Simulation summary

DFT-r2SCAN predicts that PbTl3 in P63/mmc has a volume of the conventional unit cell of 244.0 Å³ and a number of formula units Z of 2.